First-principles data

At the r2SCAN meta-GGA level, cubic Li2 Mg1 Ni3 O8 (P4332, #212) shows a shear modulus of 74 GPa and a Young's modulus of 188 GPa.
At the r2SCAN meta-GGA level, tetragonal Cd8 Ge4 Sr3 (I4/mmm, #139) shows an energy of formation of -0.38 eV/atom.
According to r2SCAN shifted to the HSE06 gap, monoclinic Ca2 Na3 O6 Rh1 (C2/m, #12) has a refractive index at 589 nm (along b) of 0.45, a refractive index at 589 nm (at 6° from a) of 1.54 and a refractive index at 589 nm (nearly perpendicular to the ab plane) of 2.42.
According to HSE06 hybrid DFT, C9H8MgN2O6 (Cc) has a calculated band gap of 4.51 eV.
At the r2SCAN meta-GGA level, cubic Lu1 Rh1 Zn4 (F-43m, #216) shows a field gradient Vzz (Lu) of 0.00 ×10²¹ V/m², a field gradient Vzz (Rh) of 0.00 ×10²¹ V/m², a field gradient Vzz (Zn) of -1.12 ×10²¹ V/m², a field gradient's asymmetry (Zn) of 0.00, a quadrupole coupling size (Zn) of 3.30 MHz and a highest NQR line (Zn) of 0.989 MHz.
According to HSE06 hybrid DFT, tetragonal Ag4 Se4 Zr1 (I-42m, #121) has an electronic permittivity of 6.37, a refractive index of 2.52, a birefringence of 0.044, a reflectance below the gap of 0.187 and an electronic polarisability of 35.2 Å³ per formula unit.
According to HSE06 hybrid DFT, tetragonal Ga1 Hf2 Sb3 (P-4m2, #115) (at 3 GPa) has a lowest optical phonon at the zone centre (negative if imaginary) of 82.57 cm⁻¹.
According to r2SCAN meta-GGA, orthorhombic Al1 N3 Sc2 (Cmcm, #63) (remark: without LO-TO splitting) has a top optical phonon of 675 cm-1.
According to r2SCAN meta-GGA, tetragonal Al1 Cu1 Se4 Zn2 (I-42m, #121) (at 300 K) has a frequency below which heat is carried (50%) of 38 cm-1 and a frequency below which heat is carried (90%) of 77 cm-1.
At the r2SCAN meta-GGA level, D1a MoNi4 shows a phonon-limited resistivity at 300 K along the best direction in r2SCAN, with any correction for spin-orbit coupling of 26.51 μΩ cm.
According to r2SCAN meta-GGA, Nb3B2 (P4/mbm) has a mean linear thermal expansion at 300 K of 5.3 ppm/K, a mean linear thermal expansion from 300 to 1000 K of 6.3 ppm/K, a fully quasi harmonic thermal expansion at 300 K of 5.4 ppm/K, an electrons part of thermal expansion of 0.1 ppm/K, a mean Gruneisen parameter at 300 K of 1.47 and a thermal pressure at 300 K of 3.8 MPa/K. Experimentally, Nb3B2 (P4/mbm) has a linear thermal expansion coefficient of 13.8 10⁻⁶/K (300 to 1300 K).
At the DFT-LDA level, hexagonal C2 Hf3 Sc1 Te2 (P-6m2, #187) shows a density of states within about 0.4 eV of the Fermi level of 0.331 states/eV per atom.
At the r2SCAN+rVV10 level, trigonal Mo1 S1 Se1 (P-3m1, #164) shows an exfoliation energy of 22.9 meV/Å², an exfoliation energy of 69 meV/atom, a layer step in vacuum level of 0.74 eV and a layer thickness between outermost nuclei of 3.21 Å.
At the r2SCAN meta-GGA level, cubic Co2 Hg1 S4 (Fd-3m, #227) shows a mean Bader charge (Hg) of 0.54 e, a mean Bader charge (Co) of 0.82 e and a mean Bader charge (S) of -0.55 e.
At the r2SCAN meta-GGA level, LiSrHg2F8 (P-1) shows a field gradient Vzz (Li) of -0.23 ×10²¹ V/m², a field gradient's asymmetry (Li) of 0.56, a quadrupole coupling size (Li) of 0.226 MHz, a highest NQR line (Li) of 0.118 MHz, a field gradient Vzz (Sr) of -1.40 ×10²¹ V/m² and a field gradient's asymmetry (Sr) of 0.99.
At the PET-MAD-S 1.6+D3(BJ) (machine-learned potential) level, trigonal Cs1 F6 Sc1 Zn1 (P312, #149) shows a bulk modulus of 37 GPa.
According to r2SCAN meta-GGA, orthorhombic Hf1 O3 Pb1 (Pbam, #55) has a bulk modulus of 135 GPa. Experiment gives Hf1 O3 Pb1 (Pbam) a bulk modulus of 142 GPa (orthorhombic perovskite).
According to r2SCAN+rVV10, trigonal F4 Mo3 O4 (P3m1, #156) has a net moment of 0.00 μB/atom.
At the r2SCAN meta-GGA level, the (10-12) surface of La2MoO6 (P-3) shows a surface energy of 0.66 J/m2.
At the r2SCAN meta-GGA level, CdSe (Fm-3m) shows an interband ε2 (0.5 eV) of 0.00, an interband ε2 (0.75 eV) of 0.00, an interband ε2 (1 eV) of 0.00, an interband ε2 (1.25 eV) of 0.00, an interband ε2 (1.5 eV) of 0.15 and an interband ε2 (2 eV) of 1.2.
According to HSE06 + spin-orbit coupling, monoclinic In6 Se7 (P21/m, #11) has a undoped conductivity over relaxation time (third, 300 K) of 0.0017 ×10¹⁸ per Ω m s, a undoped conductivity over relaxation time (third, 600 K) of 0.086 ×10¹⁸ per Ω m s and a undoped conductivity over relaxation time (third, 900 K) of 0.43 ×10¹⁸ per Ω m s.
At the r2SCAN meta-GGA level, YSF (Pnma) (-2% biaxial strain in the (001) plane) shows a lowest optical phonon at the zone centre (negative if imaginary) of 40.04 cm⁻¹, a mean electronic relative permittivity of 4.225 and a long-wavelength refractive index (mean over directions) of 2.055.
At the r2SCAN + spin-orbit coupling level, p-type transport in tetragonal Ag1 Al1 O4 Si1 (I-4, #82) (remark: The holes are so heavy that they may hop rather than move in bands, which the calculation assumes) shows a highest power factor over relaxation time (300 K) of 17 ×10¹⁰ W/(m K² s), a highest power factor over relaxation time (600 K) of 18 ×10¹⁰ W/(m K² s) and a highest power factor over relaxation time (900 K) of 15 ×10¹⁰ W/(m K² s).
At the HSE06 hybrid DFT level, the (010) surface of MgAg2SiSSe3 (Cm) (12.2 Å film) shows a surface ionization energy of 6.27 eV.